DFT results

Compound  Symmetry  System  Functional  Result
HfP2S6  #43  As incorporated on the S sublattice, 16b site (0.01, 0.23, 0.17)  HSE06  (+2/+1) level relative to the valence band maximum 0.39 eV; (+2/+1) level's depth below the conduction band minimum 2.86 eV; (+1/0) level relative to the valence band maximum 0.94 eV; (+1/0) level's depth below the conduction band minimum 2.30 eV; (0/-1) level relative to the valence band maximum 1.83 eV; (0/-1) level's depth below the conduction band minimum 1.42 eV
Na2CaHfTe4  #10  (001)-plane biaxial strain: -2.4%  r2SCAN  calculated band-gap energy 0.4 eV